{"compound": "ordered In0.5Ga0.5N", "space_group": "Pmc21, #26", "method": "DFT-r2SCAN", "computed non-polar reference's band gap [eV]": 0.76}
{"compound": "LaO9P3", "space_group": "Cc, #9", "method": "DFT-r2SCAN", "computed non-polar reference's band gap [eV]": 5.96}
{"compound": "Bi2InMnO6", "space_group": "P1, #1", "method": "r2SCAN+U", "computed non-polar reference's band gap [eV]": 1.17}